Simulation summary

hexagonal AgCoO2(10-10) covered by tetragonal AlInAs2(100) [zincblende (110)] by r2SCAN+rVV10 → separation work 1.22 J m⁻², smallest cross-interface atomic separation 1.80 Å, interface dipole (ID) 0.04 eV